DFT (r2SCAN) run on CuScSn2S5 [No. 36] finished: energy above the convex hull = 81 meV/atom, energy of cohesion = 4.11 eV per atom, mass density = 4.18 g/cm³, formation enthalpy with spin-orbit coupling = -0.862 eV per atom
r2SCAN+rVV10 run on Ba6P3N [No. 148] finished: energy above the convex hull = 70 meV/atom, energy of cohesion = 3.93 eV per atom, mass density = 4.26 g/cm³